r2SCAN+rVV10 run on amorphous Sb36Se64 (remark: a learned potential made the glass) finished: vibrational entropy at 300 K = 5.42 k_B per atom, zero-point energy = 21.8 meV/atom
r2SCAN+rVV10 run on 50.3SiO2–24MgO–9.3Al2O3–16.4ZrO2 glass (mol%) (remark: a learned potential made the glass) finished: vibrational entropy at 300 K = 1.83 k_B per atom, zero-point energy = 90.8 meV/atom
r2SCAN+rVV10 run on 32.9La2O3–57.1HfO2–10Sc2O3 glass (mol%) (remark: a learned potential made the glass) finished: vibrational entropy at 300 K = 2.75 k_B per atom, zero-point energy = 58.9 meV/atom
r2SCAN+rVV10 run on 57.8HfO2–26.6SiO2–8.1Lu2O3–7.5Al2O3 glass (mol%) (remark: a learned potential made the glass) finished: vibrational entropy at 300 K = 2.23 k_B per atom, zero-point energy = 77.6 meV/atom
r2SCAN+rVV10 run on amorphous Ge14Se86 (remark: a learned potential made the glass) finished: vibrational entropy at 300 K = 5.14 k_B per atom, zero-point energy = 26.3 meV/atom
r2SCAN+rVV10 run on In50Sb16.67Te33.33 glass (remark: a learned potential made the glass) finished: vibrational entropy at 300 K = 6.16 k_B per atom, zero-point energy = 16.3 meV/atom
r2SCAN+rVV10 run on 88.9ZnO–11.1Al2O3 glass (mol%) (remark: a learned potential made the glass) finished: vibrational entropy at 300 K = 2.59 k_B per atom, zero-point energy = 65.2 meV/atom
r2SCAN meta-GGA run on glassy Fe48Co40P12 (remark: a learned potential made the glass) finished: vibrational entropy at 300 K = 3.48 k_B per atom, zero-point energy = 38.5 meV/atom
r2SCAN meta-GGA run on amorphous Ni81B19 (remark: a learned potential made the glass) finished: vibrational entropy at 300 K = 3.10 k_B per atom, zero-point energy = 47.6 meV/atom
r2SCAN+rVV10 run on 78.8SiO2–18.2Na2O–3B2O3 glass (mol%) (remark: a learned potential made the glass) finished: vibrational entropy at 300 K = 1.98 k_B per atom, zero-point energy = 95.0 meV/atom
r2SCAN+rVV10 run on amorphous B50Si50 oxynitride with 30% N (remark: a learned potential made the glass; the cells have voids) finished: vibrational entropy at 300 K = 1.41 k_B per atom, zero-point energy = 120 meV/atom
r2SCAN+rVV10 run on amorphous Si39Y36Al25 oxynitride with 20% N (remark: a learned potential made the glass) finished: vibrational entropy at 300 K = 1.91 k_B per atom, zero-point energy = 86.8 meV/atom
r2SCAN+rVV10 run on 43.7SiO2–41.4HfO2–14.9La2O3 glass (mol%) (remark: a learned potential made the glass) finished: vibrational entropy at 300 K = 2.32 k_B per atom, zero-point energy = 78.0 meV/atom
r2SCAN+rVV10 run on amorphous Ge72La5Te23 oxide (remark: a learned potential made the glass) finished: vibrational entropy at 300 K = 2.47 k_B per atom, zero-point energy = 73.9 meV/atom
r2SCAN+rVV10 run on 26.4In2O3–50SnO2–12.5Al2O3–11.1HfO2 glass (mol%) (remark: a learned potential made the glass) finished: vibrational entropy at 300 K = 2.33 k_B per atom, zero-point energy = 69.4 meV/atom
r2SCAN+rVV10 run on amorphous Zr56Hf23La13Si8 oxide (remark: a learned potential made the glass) finished: vibrational entropy at 300 K = 2.37 k_B per atom, zero-point energy = 68.7 meV/atom
r2SCAN+rVV10 run on 62TiO2–38PbO glass (mol%) (remark: a learned potential made the glass) finished: vibrational entropy at 300 K = 2.78 k_B per atom, zero-point energy = 63.7 meV/atom
r2SCAN+rVV10 run on 84GeO2–16PbO glass (mol%) (remark: a learned potential made the glass) finished: vibrational entropy at 300 K = 2.55 k_B per atom, zero-point energy = 74.4 meV/atom
r2SCAN+rVV10 run on 70.4Al2O3–14.8La2O3–14.8TiO2 glass (mol%) (remark: a learned potential made the glass) finished: vibrational entropy at 300 K = 1.85 k_B per atom, zero-point energy = 83.6 meV/atom
r2SCAN+rVV10 run on Sb19As15Se66 glass (remark: a learned potential made the glass) finished: vibrational entropy at 300 K = 5.29 k_B per atom, zero-point energy = 23.4 meV/atom
r2SCAN+rVV10 run on 32.9In2O3–37.8ZnO–22.4WO3–7Ga2O3 glass (mol%) (remark: a learned potential made the glass) finished: vibrational entropy at 300 K = 2.68 k_B per atom, zero-point energy = 64.1 meV/atom
r2SCAN+rVV10 run on amorphous Ge29Si21Te42Se8 (remark: a learned potential made the glass) finished: vibrational entropy at 300 K = 4.79 k_B per atom, zero-point energy = 29.9 meV/atom
r2SCAN+rVV10 run on amorphous La46Si35Ti19 oxide (remark: a learned potential made the glass) finished: vibrational entropy at 300 K = 2.39 k_B per atom, zero-point energy = 75.6 meV/atom
r2SCAN+rVV10 run on 85.2Al2O3–14.8ZrO2 glass (mol%) (remark: a learned potential made the glass) finished: vibrational entropy at 300 K = 1.61 k_B per atom, zero-point energy = 89.3 meV/atom
r2SCAN+rVV10 run on amorphous Si51Al38P11 oxide (remark: a learned potential made the glass) finished: vibrational entropy at 300 K = 1.68 k_B per atom, zero-point energy = 101 meV/atom
r2SCAN+rVV10 run on amorphous Zn65In25Ga10 oxide (remark: a learned potential made the glass) finished: vibrational entropy at 300 K = 2.75 k_B per atom, zero-point energy = 59.2 meV/atom
r2SCAN+rVV10 run on Ge50Si11Te39 glass (remark: a learned potential made the glass) finished: vibrational entropy at 300 K = 4.83 k_B per atom, zero-point energy = 27.7 meV/atom
r2SCAN meta-GGA run on glassy Al88Y6.4Ni5.6 (remark: a learned potential made the glass) finished: vibrational entropy at 300 K = 3.40 k_B per atom, zero-point energy = 40.1 meV/atom
r2SCAN meta-GGA run on glassy Ti37Zr27B20Si16 (remark: a learned potential made the glass) finished: vibrational entropy at 300 K = 3.05 k_B per atom, zero-point energy = 49.5 meV/atom
r2SCAN+rVV10 run on 93HfO2–7ZrO2 glass (mol%) (remark: a learned potential made the glass) finished: vibrational entropy at 300 K = 2.43 k_B per atom, zero-point energy = 67.6 meV/atom
r2SCAN+rVV10 run on amorphous Hf53Ti25Si22 oxide (remark: a learned potential made the glass) finished: vibrational entropy at 300 K = 2.18 k_B per atom, zero-point energy = 77.7 meV/atom
r2SCAN+rVV10 run on amorphous Al50Ge50 oxide (remark: a learned potential made the glass) finished: vibrational entropy at 300 K = 1.92 k_B per atom, zero-point energy = 84.5 meV/atom